Simulation summary

Crystal	Space group	Theory	Remark	Result
SrAgSi	P-6m2	r²SCAN	-	V_zz at the Si nucleus 0.08 ×10²¹ V/m²; EFG asymmetry parameter η at the Si site 0.00
trigonal WMo3Te2Se2S4	P3m1	r2SCAN+rVV10	-	N(E_F) with SOC 0.06 per eV per atom
Sm(OH)2F	P21/m	r²SCAN	4f levels left out	energy above hull (E_hull) 0.0 meV/atom; ρ_calc 5.50 g/cm³
LuIr2(100)/Bi2Te2Se(0001)	-	r2SCAN+rVV10	-	shortest interfacial contact distance 2.62 Å; interface dipole barrier -0.789 eV